rhombohedral Bi / MACE-MPA-0 (machine-learned potential) / unit cell volume (hexagonal axes, 6 atoms): 221.8 Å³ / volume per atom: 36.97 Å³
Al1 N1 V6 (No. 148) / SevenNet-0 (machine-learned potential) / unit cell volume (hexagonal axes, Z = 3): 310.5 Å³